| compound | functional | result |
|---|---|---|
| C15 HfZn2 | r²SCAN | interband ε_2 at 3 eV 8.9; interband ε_2 at 5 eV 9.3 |
| tetragonal AlGaAs2(100) [zincblende (110)]/chalcopyrite AgAlTe2(101) | r2SCAN+rVV10 | ideal work of separation (W_sep) 0.643 J/m^2; shortest nearest-neighbour distance across the interface 2.46 Å; interface dipole potential step ΔV 0.0363 eV |